Computed values

We ran r2SCAN+rVV10 on monoclinic InTeI (P2₁/c) (at 300 K) and found that its a-axis lattice thermal conductivity of a single 100 nm grain is 0.35 W m-1 K-1, its b-axis κ_ph within one 100 nm crystallite is 0.68 W m-1 K-1 and its lattice contribution to the thermal conductivity along c within one grain of size 100 nm is 0.72 W m-1 K-1.